Calculated properties

DFT (r2SCAN) predicts that TiSi2O6 (space group Pbca) has a unit cell volume of 832.3 Å³ and a number of formula units Z of 8.
DFT (r2SCAN) gives TaNb2Ge2 (space group P4/mbm) a unit cell volume (10 atoms) of 166.1 Å³.
DFT-PBE gives rock-salt LaAs (space group Fm-3m) a unit cell volume (8 atoms) of 237.2 Å³.
r²SCAN+rVV10 gives RhNi3Ta2 (space group R-3m) a unit cell volume (hexagonal axes, Z = 3) of 237.5 Å³.
rev-vdW-DF2 gives SnMoS2Se2 (space group P3m1) a unit cell volume of 128.5 Å³ and a number of atoms in the cell of 6.
r²SCAN+D3(BJ) gives C6H11NO5 (space group P1) a unit cell volume (Z = 1) of 182.1 Å³.
r²SCAN+rVV10 predicts that ZrRb2F6 (space group P-3m1) has a unit cell volume of 149.6 Å³ and a number of atoms in the cell of 9.
DFT (r2SCAN) predicts that TiPtSi2 (space group Pmmm) has a unit cell volume of 56.55 Å³, a number of formula units Z of 1 and a volume per atom of 14.14 Å³.
hybrid DFT (HSE06) predicts that Cu2KCsC4 (space group P4/mmm) has a unit cell volume (16 atoms) of 425.4 Å³ and a volume per atom of 26.59 Å³.
r²SCAN+rVV10 gives Ni3Th3As4 (space group I-43d) a unit cell volume of 767.2 Å³ and a number of formula units Z of 4.
DFT-PBEsol predicts that Na8Rb2Cs2AsP3 (space group Fmm2) has a unit cell volume of 1962 Å³ and a number of formula units Z of 4.
DFT-PBE gives LaSm (space group R-3m) a unit cell volume (hexagonal axes, Z = 3) of 222.5 Å³.
DFT (r2SCAN) gives Ti3Ru2 (space group P4/mmm) a unit cell volume (Z = 2) of 149.4 Å³ and a volume per atom of 14.94 Å³.
PET-OMat-S (machine-learned potential) predicts that Ba2CoSeO6 (space group Fm-3m) has a unit cell volume (Z = 4) of 528.3 Å³.
r²SCAN+rVV10 predicts that Mn2CoK2S4 (space group Ibam) has a unit cell volume of 790.2 Å³ and a number of atoms in the cell of 36.
WC gives zincblende HgSe (space group F-43m) a unit cell volume (8 atoms) of 238.7 Å³.
DFT (r2SCAN) predicts that PdCu6Ge (space group P-6m2) has a unit cell volume of 98.86 Å³ and a number of formula units Z of 1.
DFT-PBE gives TaZrC2 (space group P4/mmm) a unit cell volume (Z = 1) of 48.14 Å³.
DFT (r2SCAN) predicts that orthorhombic Cu8GeS6 has a unit cell volume of 488.7 Å³ and a number of formula units Z of 2.
MACE-MPA-0 (machine-learned potential) predicts that RbCs2Br3 (space group P-3m1) has a unit cell volume of 283.2 Å³ and a number of formula units Z of 1.
r²SCAN+rVV10 predicts that RhSrSb2 (space group Cmcm) has a unit cell volume of 409.9 Å³ and a number of atoms in the cell of 16.
DFT-PBEsol predicts that Ti3CaBa2O9 (space group P4/mmm) has a unit cell volume (15 atoms) of 181.8 Å³.
MACE-MPA-0 (machine-learned potential) gives Au2IrCd3 (space group P4/mmm) (remark: doubtful: it relaxed to a cell whose proportions differ from the given one's by over 8%) a unit cell volume of 111.1 Å³ and a number of atoms in the cell of 6.
CHGNet 0.3.0 (machine-learned potential) gives Fe5Si3 (space group P63/mcm) a unit cell volume of 177.9 Å³ and a number of formula units Z of 2.
r²SCAN+rVV10 gives K2Sc2As2O (space group I4/mmm) a unit cell volume of 318.1 Å³, a number of formula units Z of 2 and a volume per atom of 22.72 Å³.
DFT (LDA) gives ZrHfCSb (space group P6_3mc) a unit cell volume of 135.3 Å³ and a number of atoms in the cell of 8.
DFT-PBEsol predicts that Sn2Rh3CoSc2 (space group Fmmm) has a unit cell volume (Z = 4) of 505.8 Å³.
MS1 gives La2AgSi3 (space group P-6m2) a unit cell volume of 134.9 Å³, a number of atoms in the cell of 6 and a volume per atom of 22.48 Å³.
DFT-PBE gives zincblende CdS (space group F-43m) a unit cell volume (8 atoms) of 207.3 Å³.
DFT (r2SCAN) gives Pb4STe3 (space group R-3m) a unit cell volume (hexagonal axes) of 783.2 Å³, a number of atoms in the cell of 24 and a volume per atom of 32.64 Å³.
DFT (r2SCAN) predicts that ZnPtHf (space group P2_1/m) has a unit cell volume (6 atoms) of 101.8 Å³ and a volume per atom of 16.97 Å³.
DFT-PBEsol predicts that AlGaY6N8 (space group P3m1) has a unit cell volume of 246.4 Å³ and a number of atoms in the cell of 16.